Computed values

formula & space group & theory & result \\
\hline
Ge6 Ta2 Ti1 & C222 & PET-OMat-S (machine-learned potential) & volume of the unit cell 294.1 Å³; number of formula units Z 2 \\
Al3 As1 In1 P3 & P3m1 & r2SCAN & unit cell volume 178.9 Å³; number of atoms in the cell 8; volume per atom 22.36 Å³ \\
Cd3 Se1 Te4 Zn2 & Cm & r2SCAN+D3(BJ)-ATM & unit cell volume 612.4 Å³; number of atoms in the cell 20 \\
Al2 B2 P1 Sb3 & P$\bar{6}$m2 & PBE+D3(BJ) & cell volume (Z = 1) 161.4 Å³ \\